Simulation summary

With DFT (r2SCAN), we obtain for Cs2RbPuO5 [Immm] a Pu spin moment magnitude (with SOC) of 1.03 μB.
Calculations on CuHgF4 [I4/mcm] with DFT (r2SCAN) yield a Cu spin moment magnitude (with SOC) of 0.75 μB.